| Crystal | Symmetry | Functional | Color coordinate L* | a* | CIELAB b* | Metric chroma C*$_{ab}$ |
|---|---|---|---|---|---|---|
| Ba2MgSn7 | P-4m2 | DFT-r2SCAN | 83 | -1 | 1 | 2 |
| LaSn | Cmmm | DFT-r2SCAN | 80 | 3 | 2 | 3 |
| Pd-Cu-Zn compound PdCu$_{3}$Zn | C2/m | DFT-r2SCAN | 86 | 1 | 9 | 9 |
| TaNi$_{2}$B$_{2}$ (tantalum nickel boride) | Cmc2$_{1}$ | DFT-r2SCAN | 77 | 2 | 4 | 5 |
| Hf$_{4}$Ni$_{3}$P$_{8}$ (hafnium nickel phosphide) | P$\bar{4}$m2 | DFT-r2SCAN | 77 | 1 | 3 | 3 |
| La2ScInO | P4/mmm | DFT-r2SCAN | 77 | 0.00 | -1 | 1 |
| Zr-Ir-Zn compound Zr$_{2}$Ir$_{4}$Zn$_{3}$ | C2/m | DFT-r2SCAN | 78 | 0.00 | 3 | 3 |
| ScCu8Au3 | P3m1 | DFT-r2SCAN | 81 | 3 | -2 | 4 |
| FeAu5 | P-62m | DFT-r2SCAN | 81 | 4 | 2 | 5 |
| AuNpN (gold neptunium nitride) | P4/nmm | DFT-r2SCAN | 72 | 5 | 6 | 8 |
| Mo-Ru-Ga compound MoRu$_{3}$Ga$_{2}$ | P4/mmm | DFT-r2SCAN | 79 | -2 | 0.00 | 2 |
| Mg$_{2}$Rh$_{5}$BeB$_{2}$ (magnesium rhodium beryllium boride) | P4/mbm | DFT-r2SCAN | 75 | 4 | 2 | 5 |
| Pd-Cu-Zn compound PdCuZn | P2$_{1}$/m | DFT-r2SCAN | 82 | -1 | 5 | 5 |
| ScZrAs$_{2}$ (scandium zirconium arsenide) | P4/mmm | DFT-r2SCAN | 67 | -1 | -2 | 2 |
| L12 CoPd$_{3}$ | - | DFT-r2SCAN | 85 | 2 | 0.00 | 2 |
| Ca-Pd-Al compound Ca$_{2}$PdAl$_{3}$ | R$\bar{3}$m | DFT-r2SCAN | 84 | -5 | 5 | 7 |
| Y$_{2}$Rh$_{4}$Ga$_{3}$Ge (yttrium rhodium gallium germanide) | P$\bar{4}$m2 | DFT-r2SCAN | 78 | -2 | 2 | 3 |
| EuRu2Si2 | I4/mmm | DFT-r2SCAN | 73 | -2 | 3 | 4 |
| Y-In-Sn compound Y$_{5}$InSn$_{2}$ | I4/mcm | DFT-r2SCAN | 71 | 1 | 5 | 6 |
| Sr-Pd-Sn compound SrPd$_{5}$Sn$_{2}$ | Immm | DFT-r2SCAN | 82 | -1 | 5 | 5 |
| Ta-Ir-Zn compound TaIr$_{2}$Zn | I4/mmm | DFT-r2SCAN | 76 | 0.00 | -1 | 1 |
| Mo$_{9}$Se$_{11}$ (molybdenum selenide) | P6$_{3}$/m | DFT-r2SCAN | 67 | -2 | -1 | 2 |
| Sr-Rh-Ga compound Sr$_{2}$RhGa | R3m | r2SCAN+rVV10 | 77 | -1 | 1 | 2 |
| Rh-Ir compound Rh$_{3}$Ir$_{7}$ | C2/m | DFT-r2SCAN | 90 | -1 | 0.00 | 1 |